Compound & Space group & Case & Functional & Result \\
\hline
tetragonal PZT 50/50 (Pb2ZrTiO6) & P4mm, No. 99 & - & DFT (r2SCAN) & vibrational free energy at 50 K 54 meV atom⁻¹; vibrational free energy at 100 K 50 meV atom⁻¹; vibrational free energy at 200 K 36 meV atom⁻¹; vibrational free energy at 298 K 12 meV atom⁻¹; vibrational free energy at 600 K -97 meV atom⁻¹; vibrational free energy at 1000 K -299 meV atom⁻¹ \\
tetragonal Sr2Zn3Ga4Si & P-4m2, No. 115 & +1.6% biaxial strain parallel to (001) & DFT (r2SCAN) & cell volume per atom 20 Å³ per atom \\
trigonal K3YU2O9 & P-3m1, No. 164 & - & DFT (r2SCAN) & K 3p orbital occupancy per atom 6.0; K 3p-band center vs. VBM (occupied states) -11.79 eV; Y 4d orbital occupancy per atom 1.2; Y 4d-band center vs. VBM (occupied states) -2.27 eV; U 6d orbital occupancy per atom 1.8; U 6d-band center vs. VBM (occupied states) -2.95 eV \\
K2PuCl6 & P-1 & - & r2SCAN+rVV10 & 24 component of the elastic stiffness tensor in Voigt notation 0.5 GPa; 25 component of the elastic stiffness tensor in Voigt notation 0.5 GPa; 26 component of the elastic stiffness tensor in Voigt notation 0.3 GPa; 34 component of the elastic stiffness tensor in Voigt notation 2.1 GPa; 35 component of the elastic stiffness tensor in Voigt notation 0.7 GPa; 36 component of the elastic stiffness tensor in Voigt notation 0.3 GPa \\
beta-LiSn & I41/amd & - & DFT (r2SCAN) & Sn 5s orbital occupancy per atom 1.5; occupied Sn 5s band centre relative to E_F -7.22 eV; Sn 5p orbital occupancy per atom 3.0; occupied Sn 5p band centre relative to E_F -2.76 eV \\
tetragonal YNiIrSi2 & I-4m2, No. 119 & - & DFT (r2SCAN) & DOS at the Fermi level 0.34 per eV per atom \\
BaCuAgAs2 & I-4m2 & - & DFT (r2SCAN) & mean atoms-in-molecules (AIM) charge on Ba 1.32 e; mean atoms-in-molecules (AIM) charge on Cu 0.15 e; mean atoms-in-molecules (AIM) charge on Ag -0.03 e; mean atoms-in-molecules (AIM) charge on As -0.72 e \\
orthorhombic La2AlSi3 & Imm2, No. 44 & - & DFT (r2SCAN) & cell volume per atom 22 Å³ per atom \\